Calculated properties

## cubic CaMgAg2 (No. 225)
r2SCAN, for the best-conducting or the mean polarisation results
remark: above a zero of ε1 at 4.17 eV that is too damped to count
lowest plasmon energy ħω_p (highest-conductivity or averaged polarization): 7.67 eV

## triclinic Rh2TeBr5 (No. 2)
r2SCAN+D4 results
atomic volume: 25.8 A^3/atom

## PtSTe, sheet
DFT (PBEsol) results
remark: doubtful
electron work function: 4.08 eV

## trigonal CaCd2Sb2 (No. 164)
hybrid DFT (HSE06) results
theoretical E_g: 0.76 eV

## tetragonal MoRuN (No. 129)
DFT (r2SCAN) results
DOS within ~0.2 eV of E_F: 0.659 states/eV per atom
Drude plasma energy ħω_p averaged over directions: 5.652 eV
intraband plasma frequency ω_p (E ∥ ab): 6.390 eV
ω_p ∥ c: 3.765 eV
ρ_0λ averaged over transport directions: 7.526 10⁻¹⁶ Ω m²
basal-plane ρλ: 5.995 10⁻¹⁶ Ω m²

## monoclinic Ti4NbAlTe2 (No. 12)
DFT (r2SCAN) results
atomic volume: 17.8 A^3/atom

## cubic NbSeI (No. 216)
rev-vdW-DF2 results
volumetric mass density: 6.30 g cm⁻³

## Mg2Zn (C2/c), (001) surface, 7.5 Å film
DFT (PBE) results
theoretical E_g: 0.00 eV

## triclinic Fe5Pd2O12 (No. 2)
r2SCAN+U results
theoretical smallest direct gap: 0.33 eV

## hexagonal Au2CuSn3 (No. 194), (0001) in-plane biaxial strain of -0.75%
DFT (r2SCAN) results
theoretical E_g: 0.00 eV

## orthorhombic Li2SiS3 (No. 36)
r2SCAN+rVV10 results
net magnetization: 0.00 μB/atom

## orthorhombic NbV2O6 (No. 31)
PBE+U results
volumetric mass density: 4.89 g cm⁻³
density of states at the Fermi level: 0.10 per eV per atom

## Li3TeS3Cl (R3m)
r2SCAN+rVV10 results
volumetric mass density: 2.59 g cm⁻³
energy relative to competing phases: 42 meV/atom
crystal binding energy relative to isolated atoms: 3.33 eV atom⁻¹

## Al2O3: α-Al2O3 with 1 C and 2 Ga added, and 1 Al and 1 O removed, in charge state −1, structure 8789d1
PBEsol results
relative energy (starting structure = 0): -2.08 eV

## orthorhombic YAu3 (No. 59)
DFT (r2SCAN) results
width of the spectral range with hyperbolic behavior: 0.00 eV
CIELAB chroma: 12
CIELAB L*: 82
a* (CIE 1976 L*a*b*): 0.00
colour coordinate b*: 12
smallest eigenvalue of the plasma frequency tensor: 4.35 eV

## triclinic K6Ni5Mn6O21(O2) (No. 1)
r2SCAN+U results
volumetric mass density: 4.01 g cm⁻³